DFT results

DFT-r2SCAN predicts that CsCuO2 (Cmcm) has a dNN(Cu–O) of 1.82 angstrom and a dNN(Cs–O) of 2.96 angstrom.
DFT-r2SCAN gives Ba3Al2GeSi (Imm2) a dNN(Al–Si) of 2.55 angstrom, a dNN(Al–Ge) of 2.58 angstrom, a dNN(Ba–Al) of 3.50 angstrom and a dNN(Ba–Ge) of 3.51 angstrom.
DFT-r2SCAN predicts that Mg6PtCu5 (Cmmm) has a dNN(Mg–Cu) of 2.70 angstrom and a dNN(Mg–Pt) of 2.70 angstrom.
r2SCAN+U gives CuFe5O8 (F-43m) a dNN(Fe–O) of 1.92 angstrom and a dNN(Cu–O) of 1.98 angstrom.
r2SCAN+rVV10 gives Tl3Ce3InS8 (R-3m) a dNN(In–S) of 2.69 angstrom, a dNN(Ce–S) of 2.80 angstrom and a dNN(Tl–S) of 3.21 angstrom.
r2SCAN+rVV10 predicts that Ca3BrCl5 (Cmmm) has a dNN(Ca–Cl) of 2.71 angstrom and a dNN(Ca–Br) of 2.85 angstrom.
r2SCAN+U predicts that ZnNiSnF6 (P312) has a dNN(Ni–F) of 2.01 angstrom, a dNN(Zn–F) of 2.03 angstrom and a dNN(Sn–F) of 2.41 angstrom.
r2SCAN+U gives BiNiSc2O6 (R3) a dNN(Sc–O) of 2.06 angstrom, a dNN(Ni–O) of 2.11 angstrom and a dNN(Bi–O) of 2.20 angstrom.
DFT-r2SCAN predicts that Li2GaAlSi2O8·2H2O (P21) has a dNN(H–O) of 0.97 angstrom, a dNN(Si–O) of 1.62 angstrom, a dNN(Al–O) of 1.74 angstrom, a dNN(Ga–O) of 1.81 angstrom and a dNN(Li–O) of 1.92 angstrom.
DFT-r2SCAN gives CoNi3 (R-3m) a NN Co–Co separation of 2.45 angstrom and a NN Ni–Ni separation of 2.45 angstrom.
r2SCAN+rVV10 gives K2TiSnCl8 (P2/m) a dNN(Ti–Cl) of 2.33 angstrom, a dNN(Sn–Cl) of 2.66 angstrom and a dNN(K–Cl) of 2.97 angstrom.
DFT-r2SCAN predicts that EuNi6S8 (R-3) has a dNN(Ni–S) of 2.20 angstrom and a dNN(Eu–S) of 2.84 angstrom.
r2SCAN+rVV10 gives RbTaOI4 (C2) a dNN(Ta–O) of 1.82 angstrom, a dNN(Ta–I) of 2.77 angstrom and a dNN(Rb–I) of 3.60 angstrom.
r2SCAN+rVV10 gives Cs4Sb2O5 (Cm) a dNN(Sb–O) of 1.91 angstrom and a dNN(Cs–O) of 2.89 angstrom.
DFT-r2SCAN gives BaY4Si3O13 (P63) a dNN(Si–O) of 1.62 angstrom, a dNN(Y–O) of 2.19 angstrom and a dNN(Ba–O) of 2.62 angstrom.
DFT-r2SCAN predicts that Sr3Ca2Si2N6 (C2/c) has a dNN(Si–N) of 1.72 angstrom, a dNN(Ca–N) of 2.33 angstrom and a dNN(Sr–N) of 2.48 angstrom.
DFT-r2SCAN gives fergusonite SmNbO4 a dNN(Nb–O) of 1.85 angstrom and a dNN(Sm–O) of 2.38 angstrom.
DFT-r2SCAN gives Mg7Ni2In2 (Immm) a dNN(Mg–Ni) of 2.66 angstrom, a dNN(Ni–In) of 2.75 angstrom and a NN Mg–Mg separation of 2.78 angstrom.
r2SCAN+rVV10 gives Y3ZnC3 (Pmma) a NN C–C separation of 1.31 angstrom, a dNN(Zn–C) of 2.05 angstrom and a dNN(Y–C) of 2.36 angstrom.
r2SCAN+rVV10 predicts that C18H8N4O2 (C2/m) has a dNN(C–H) of 1.08 angstrom, a dNN(C–O) of 1.23 angstrom, a dNN(C–N) of 1.31 angstrom and a NN C–C separation of 1.38 angstrom.
DFT-r2SCAN predicts that LaAgMo2O8 (I-4) has a dNN(Mo–O) of 1.78 angstrom, a dNN(La–O) of 2.49 angstrom and a dNN(Ag–O) of 2.53 angstrom.
r2SCAN+U+rVV10 predicts that RbCaMnI5 (C2/c) has a dNN(Mn–I) of 2.71 angstrom, a dNN(Ca–I) of 3.00 angstrom and a dNN(Rb–I) of 3.58 angstrom.
r2SCAN+U predicts that Mn6O7F5 (Amm2) has a dNN(Mn–O) of 1.86 angstrom and a dNN(Mn–F) of 1.95 angstrom.
DFT-r2SCAN predicts that Ta4NbMn (P4/mmm) has a dNN(Ta–Mn) of 2.69 angstrom and a dNN(Ta–Nb) of 2.82 angstrom.
DFT-r2SCAN gives Ni3Sn4 (R-3m) a NN Ni–Ni separation of 2.50 angstrom and a dNN(Ni–Sn) of 2.56 angstrom.
DFT-r2SCAN gives Er(SeO3)Cl (Pnma) a dNN(Se–O) of 1.67 angstrom, a dNN(Er–O) of 2.17 angstrom and a dNN(Er–Cl) of 2.70 angstrom.
DFT-r2SCAN gives Pd9Pt2Sb (P4/mmm) a dNN(Pd–Pt) of 2.74 angstrom, a NN Pd–Pd separation of 2.77 angstrom and a dNN(Pd–Sb) of 2.80 angstrom.
DFT-r2SCAN predicts that SrCu4Al4 (I4/m) has a dNN(Cu–Al) of 2.41 angstrom and a dNN(Sr–Cu) of 3.19 angstrom.
DFT-r2SCAN gives BaRhNp2S4 (Cmcm) a dNN(Rh–S) of 2.36 angstrom, a dNN(Np–S) of 2.73 angstrom and a dNN(Ba–S) of 3.08 angstrom.
r2SCAN+rVV10 predicts that SrCdInCl5 (C2/c) has a dNN(Cd–Cl) of 2.47 angstrom, a dNN(Sr–Cl) of 2.80 angstrom and a dNN(In–Cl) of 2.87 angstrom.
DFT-r2SCAN predicts that Ca2MgPoO6 (P21/c) has a dNN(Po–O) of 2.04 angstrom, a dNN(Mg–O) of 2.09 angstrom and a dNN(Ca–O) of 2.33 angstrom.
DFT-r2SCAN predicts that Li3Dy2ErSe6 (C2/m) has a dNN(Er–Se) of 2.83 angstrom, a dNN(Li–Se) of 2.83 angstrom and a dNN(Dy–Se) of 2.85 angstrom.